Calculated properties

Task: estimate the DFT-r2SCAN result for In4AsP3 (space group P-43m).
Answer: Frohlich coupling (hole) 0.27 and Frohlich coupling (electron) 0.10

Task: estimate the DFT-r2SCAN result for tetragonal Zn2CdMgTe4 (space group #121).
Answer: Frohlich coupling (hole) 0.70 and Frohlich coupling (electron) 0.35